| formula | symmetry | system | method | remark | result |
|---|---|---|---|---|---|
| TaMoCuAl8 | Cm | neutral Mo-on-Al antisite (next to 7 Al, 3 Cu and 2 Mo), 33-atom cell | SG4 | - | DOS near E_F (about ±0.4 eV) 0.357 states/eV per atom |
| Al1 Au2 Fe7 Zr2 | Cmm2 | dopants close together | HISS | doubtful: the cells may be in different spin or electronic states, so their differences needn't come from the stated change | DOS near E_F (about ±0.4 eV) 0.317 states/eV per atom; spin polarisation in the vicinity of the Fermi level -11.33 %; total spin magnetic moment of the cell 36.73 μ_B; largest single-site spin moment (m_max) 3.201 μ_B |
| Nb7 Rh6 | R-3m | - | EV93 | - | DOS near E_F (about ±0.4 eV) 0.911 states/eV per atom |